Calculated properties

Crystal  Space group  Theory  Result
TiZr$_2$MgN  P4/mmm  r²SCAN  nearest neighbours (Ti–N) 2.05 Å; nearest neighbours (Zr–N) 2.29 Å; nearest neighbours (Mg–Zr) 3.07 Å
CaAlCmO$_4$  I4mm  r²SCAN  nearest neighbours (Al–O) 1.84 Å; nearest neighbours (Ca–O) 2.29 Å; nearest neighbours (Cm–O) 2.31 Å
NbTi$_2$O$_6$  P$\bar{3}$1m  r²SCAN+U  nearest neighbours (Nb–O) 2.00 Å; nearest neighbours (Ti–O) 2.00 Å
TaHf$_2$ScC$_4$  P2/m  r²SCAN  nearest neighbours (Ta–C) 2.24 Å; nearest neighbours (Hf–C) 2.28 Å; nearest neighbours (Sc–C) 2.30 Å
CaLa3Pd4  Im-3m  r²SCAN  nearest neighbours (Ca–Pd) 3.14 Å; nearest neighbours (La–Pd) 3.14 Å
Dy3SnC  Pm-3m  r²SCAN  nearest neighbours (Dy–C) 2.44 Å; nearest neighbours (Dy–Sn) 3.44 Å
CaLi$_2$GeO$_4$  I$\bar{4}$2m  r²SCAN  nearest neighbours (Ge–O) 1.76 Å; nearest neighbours (Li–O) 1.96 Å; nearest neighbours (Ca–O) 2.37 Å
La$_4$SrON$_4$  I4/m  r²SCAN  nearest neighbours (La–N) 2.51 Å; nearest neighbours (Sr–O) 2.63 Å
TaAm$_3$O$_6$Cl$_3$  P6$_3$/m  r²SCAN  nearest neighbours (Ta–O) 1.99 Å; nearest neighbours (Am–O) 2.34 Å; nearest neighbours (Am–Cl) 2.95 Å
MnCaSb$_2$  P4/nmm  r²SCAN+rVV10  nearest neighbours (Mn–Sb) 2.74 Å; nearest neighbours (Sb–Sb) 3.05 Å; nearest neighbours (Ca–Sb) 3.29 Å
AlPd$_2$Ba$_5$O$_{11}$  Pnma  r²SCAN  nearest neighbours (Al–O) 1.73 Å; nearest neighbours (Pd–O) 1.93 Å; nearest neighbours (Ba–O) 2.52 Å
AlCaAs  Pnma  r²SCAN  nearest neighbours (Al–As) 2.49 Å; nearest neighbours (Ca–As) 2.97 Å